Calculated properties

| Crystal | Space group | Method | Remark | Result |
|---|---|---|---|---|
| schreibersite (Fe3P) | - | DFT-r2SCAN | - | magnetic moment 6.97 μB/formula unit |
| monoclinic B4Be2Zr3 | C2/m | DFT-r2SCAN | - | total spin moment per formula unit 0.00 μB |
| AgZrF6 | P-1 | DFT-r2SCAN | - | net moment 0.00 μB/formula unit |
| orthorhombic K3S4Sb | - | DFT-r2SCAN | - | net moment 0.00 μB/formula unit |
| monoclinic AsO3Tl | P2_1/c | DFT-r2SCAN | - | magnetic moment 0.00 μB/formula unit |
| tetragonal BaEuO2 | P4/mmm | DFT-HSE06 | another spin order may be lower | total spin moment 7.0 μB per formula unit |
| monoclinic CuNi2O5Pt | C2/m | r²SCAN+U | - | magnetic moment 1.00 μB/formula unit |
| orthorhombic Co6MnPd5 | Cmmm | DFT-HSE06 | another spin order may be lower | total spin moment per formula unit 18.16 μB |
| tetragonal P2Ru2Yb | I4/mmm | DFT-r2SCAN | - | total spin moment 0.00 μB/formula unit |
| Pd5PbSe2 | I4/mmm | r²SCAN+rVV10 | - | magnetic moment 0.00 μB per formula unit |
| orthorhombic N4Ta2Y | Pnma | DFT-r2SCAN | - | magnetic moment 0.00 μB per formula unit |
| Mn4Pd | I4/mmm | DFT-r2SCAN | - | total magnetization 0.00 μB per formula unit |
| rhombohedral F6GeZn | R-3 | DFT-r2SCAN | - | net moment 0.00 μB/formula unit |
| rhombohedral Ca7Ir2MnO12 | R32 | DFT-r2SCAN | another spin order may be lower | net magnetic moment per f.u. 5.68 μ_B |
| orthorhombic Co3Pd | Pmm2 | WC | another spin order may be lower | magnetic moment 5.36 μB/formula unit |
| Y6C2O2N | C2/m | DFT-HSE06 | - | magnetic moment per formula unit 0.00 μB |
| cubic CGaPr3 | Pm-3m | PBE+U | another spin order may be lower | net moment per formula unit 6.34 μB |
| Li2SrSnSe4 | I-42m | DFT-r2SCAN | - | net moment 0.00 μB/formula unit |
| tetragonal As2NdRh2 | P4/nmm | WC | other calculations of this phase find no net moment | total magnetic moment 3.43 μB/formula unit |
| rhombohedral Cu3S3TeV | R3m | DFT-r2SCAN | - | total spin moment 0.00 μB/formula unit |
| monoclinic CFe2Ga | C2/m | DFT (LDA) | not the ground state | magnetic moment 1.71 μB per formula unit |
| Sr4O3 | P4/nmm | DFT-r2SCAN | - | total spin moment 0.1 μB/formula unit |
| LaYAu3 | Cmcm | DFT-r2SCAN | - | net magnetic moment 0.00 μB per formula unit |
| monoclinic AgCuO6Se2 | P2_1/m | DFT-r2SCAN | - | net magnetic moment 0.00 μB per formula unit |